crystal	space group	case	functional	p-type Seebeck coefficient S (10¹⁹ cm⁻³, 900 K, AMSET) [uV/K]	maximum p-type power factor at 900 K from AMSET [μW/(cm K²)]	p-type PF_max (AMSET, best axis, 900 K) [μW/(cm K²)]	best-to-worst-axis S²σ ratio at 900 K from AMSET, at the hole concentration that maximises the best-axis S²σ	peak p-type ZT at 900 K with an assumed lattice thermal conductivity
K3HTe	Pm-3m, no. 221	temperature: 900, bands: hse06, carriers: holes, doping: 19	AMSET without the carriers' screening of phonons (r²SCAN's bands fitted to HSE06's, with spin-orbit coupling)	561	1.8	1.8	1.0	0.15